Calculated properties

According to HSE06 on a learned potential's paths, Te hopping between interstitial positions in cubic Cd7MgTe8 (F-43m, #216) (path: the easiest) has a migration barrier of 0.27 eV.
According to RPA+ on HSE06's orbitals, Al hopping between interstitial positions in zinc-blende boron nitride (+3 charge state) (remark: this method missed its lab check) has a migration barrier (in all three dimensions) of 2.67 eV.
At the r²SCAN level, Ti migration by the interstitial mechanism in C (Fd-3m) (diamond-cubic, charge 0) shows a migration barrier (in all three dimensions) of 1.57 eV.
At the RPA+ on HSE06's orbitals level, Co migration by the interstitial mechanism in InP (zinc-blende, charge +1, unpaired electrons: 2) (remark: The search reached its limit of time before it had tried every likely hop, so a lower path is likelier than usual) shows a migration barrier (in all three dimensions) of 0.46 eV.
According to r²SCAN, Br hopping between interstitial positions in AlN (aluminum nitride) (+1 charge state) (remark: In r2SCAN another form that isn't compact lies up to 0.2 eV below the one that the barrier counts from) has a migration barrier (in all three dimensions) of 1.67 eV.
According to HSE06 on a learned potential's paths, migration of the F vacancy in monoclinic ThRbSe2F (P2_1/m, #11) (ion charge: -1, path: the easiest) has a migration barrier of 0.95 eV.
At the RPA+ on HSE06's orbitals level, P migration by the vacancy mechanism in GaAs (zinc-blende, on As's site, paired with a vacancy of As, charge -1) (remark: HSE06's own value at that k-point differs by 0.46 eV from that with the cell's usual sampling, so the defect's levels disperse or its state differs; The program warned of gap_may_close; this method missed its lab check) shows a migration barrier (in all three dimensions) of 2.38 eV.
According to r²SCAN, Al hopping between interstitial positions in ZnTe (zinc telluride) (+1 charge state) (remark: this method missed its lab check) has a migration barrier (in all three dimensions) of 1.14 eV.
According to r²SCAN+rVV10 on a learned potential's paths, S hopping between interstitial positions in monoclinic Sb2S3 (antimony trisulfide) (C2/m, #12) (path: the easiest) has a migration barrier of 0.62 eV.
At the r²SCAN level, Si hopping between interstitial positions in zinc-blende boron arsenide (+2 charge state) (remark: In r2SCAN a form with the displaced host atom further from the guest, or the host further rearranged, lies up to 0.8 eV below the lowest compact form; this method missed its lab check) shows a migration barrier (in all three dimensions) of 1.64 eV.
According to r²SCAN, Cl migration by the interstitial mechanism in BeO (P63mc) (wurtzite, charge -1) has a migration barrier (in all three dimensions) of 2.04 eV.
According to HSE06, He hopping between interstitial positions in bixbyite scandium oxide (Ia-3, #206) (neutral) has a migration barrier (in all three dimensions) of 1.08 eV.
At the r²SCAN level, Ni hopping between interstitial positions in orthorhombic yttrium fluoride (Pnma, #62) (+2 charge state, unpaired electrons: 2) shows a migration barrier (along [0 1 0]) of 1.86 eV and a upper bound on the migration barrier (in all three dimensions) of 2.56 eV.
At the HSE06 level, Cl hopping between interstitial positions in rutile tin dioxide (+1 charge state) (remark: this method missed its lab check) shows a migration barrier (along [0 0 1]) of 0.75 eV.
According to r²SCAN on a learned potential's paths, Zn hopping between interstitial positions in cubic Zn3CdSe4 (P-43m, #215) (ion charge: 2, path: the easiest) has a migration barrier of 0.80 eV.
According to HSE06, Mg hopping between interstitial positions in 3C-silicon carbide (F-43m, #216) (+2 charge state) has a migration barrier (in all three dimensions) of 2.61 eV.